[r2SCAN meta-GGA] HfZrTa2Sn2 (space group I4mm): imaginary part of the interband dielectric function at 3 eV = 14, imaginary part of the interband dielectric function at 5 eV = 11
[r2SCAN meta-GGA] Ba₃SrMo₄O₁₆ (space group P1) (remark: signs depend on the cell's orientation): SHG tensor component d14 = 0.06 pm/V, SHG tensor component d31 = 0.06 pm/V, SHG tensor component d12 = -0.05 pm/V, SHG tensor component d11 = -0.02 pm/V
[r2SCAN meta-GGA] La₂MgCu₄Al₃ (space group P4̄m2): Bader volume averaged over La sites = 23.0 Å³, Bader volume averaged over Mg sites = 7.1 Å³, Bader volume averaged over Cu sites = 24.4 Å³, Bader volume averaged over Al sites = 14.0 Å³
[r2SCAN meta-GGA] ScCo₂Al (space group P4/mmm): absolute value of eQV_zz/h at the cobalt nucleus = 22.0 MHz, highest ν_NQR(Co) = 4.35 MHz, zz component of the Al electric-field-gradient tensor in its principal axis system = 1.81 ×10²¹ V/m², asymmetry parameter η of the Al EFG tensor = 0.00, absolute value of eQV_zz/h at the aluminum nucleus = 6.41 MHz, highest ν_NQR(Al) = 1.92 MHz
[r2SCAN with independent particles and HSE06's gap, where absorption reaches 1 per μm] beta-SrCN2 (space group R-3m), on the r2SCAN structure (remark: by direct transitions alone, 1.09 eV above the indirect gap): calculated optical bandgap = 5.48 eV
[AM05+SOC] TaZnAl₂ (space group I4/mmm): calculated energy gap = 0.00 eV
[r2SCAN meta-GGA] Ce₃Ti₂N₆ (space group I4/mmm): hull distance = 0.0 meV atom⁻¹, cohesive energy (E_coh) = 6.31 eV atom⁻¹, theoretical density = 6.67 g/cm^3
[r2SCAN meta-GGA] YRh on a GaN(101̄0) substrate: energy per unit interface area = 0.04 J m⁻²
[r2SCAN meta-GGA] Mg₂CuGa (space group P2₁/m): zz component of the Cu electric-field-gradient tensor in its principal axis system = 1.47 ×10²¹ V/m², asymmetry parameter η of the Cu EFG tensor = 0.90, absolute value of eQV_zz/h at the copper nucleus = 7.84 MHz, highest ν_NQR(Cu) = 4.42 MHz, zz component of the Ga electric-field-gradient tensor in its principal axis system = -5.43 ×10²¹ V/m², asymmetry parameter η of the Ga EFG tensor = 0.93
[r2SCAN+rVV10] P-421c Pd4S(100) on Pnma BeAl2O4(101): shortest interatomic distance across the interface = 2.17 Å, interface dipole Δ = 0.385 eV
[r2SCAN+rVV10] Cs₂ReI₂Br₄ (space group I4/mmm): hull distance = 8 meV atom⁻¹, cohesive energy (E_coh) = 3.19 eV atom⁻¹, theoretical density = 5.24 g/cm^3, formation enthalpy with spin-orbit coupling = -1.130 eV atom⁻¹
[HSE06 hybrid DFT] LaYAsSb (space group R3m), (11-20) surface, 8.6 Å film: calculated energy gap = 0.29 eV
[DFT-LDA] ordered Ga₀.₅Al₀.₅As (space group P3m1), neutral gallium monovacancy (site 1 of 3), 48-atom cell: highest spin moment of any atom = 0.444 μB
[r2SCAN+rVV10] Au₃Sb₂F₁₈ (space group P2₁/c): Bader volume averaged over Au sites = 17.0 Å³, Bader volume averaged over Sb sites = 8.3 Å³, Bader volume averaged over F sites = 14.0 Å³
[r2SCAN meta-GGA] (010)-oriented RuAgO₄ surface (space group P1̄), 14.4 Å film: E_surf = 0.40 J m⁻²
[HSE06 hybrid DFT] ReTeSCl₄ (space group I4̄): calculated energy gap = 3.30 eV
[PET-MAD-S 1.6 (machine-learned potential)] Zr₄SnC₂Se (space group P6̄m2): heat of formation = -1.17 eV atom⁻¹
[PBEsol+DMFT] Co₂Ni, (001) film, about 10 Å thick ({100} on the underlying cubic axes): largest persistent d-electron local moment in the paramagnet = 1.572 μB, max. instantaneous d moment = 1.855 μB
[r2SCAN meta-GGA] AgAu₂Bi (space group P4/mmm): imaginary part of the interband dielectric function at 3 eV = 11, imaginary part of the interband dielectric function at 5 eV = 5.4
[HSE06 hybrid DFT] AuGaS₂ (space group P4₂/m): theoretical density = 4.346 g/cm^3
[r2SCAN meta-GGA] a-Al₃NO₃, lithium interstitial, mean over sites, Fermi level at the valence band's top, against bcc Li (remark: the same calculation in HSE06 failed its lab check in oxides; a learned potential made the glass): defect formation enthalpy in charge state +1 = -3.08 eV, defect formation enthalpy in charge state 0 = 0.74 eV
[SevenNet-0 (machine-learned potential)] HfSi₃C₄ (space group P4̄m2): wavenumber of the lowest-lying optical phonon at the Brillouin zone centre (negative if imaginary) = 119.0 cm⁻¹
[r2SCAN meta-GGA] LiNb₂B₆ (space group P6/mmm): Nb 4d PDOS per atom integrated over occupied states = 4.0, barycentre of the filled part of the Nb 4d band referenced to the Fermi energy = -3.89 eV, B 2p PDOS per atom integrated over occupied states = 2.5, barycentre of the filled part of the B 2p band referenced to the Fermi energy = -4.72 eV
[r2SCAN meta-GGA] CsCaHfF₇ (space group Cmcm): CBM effective mass = 1.30 m_0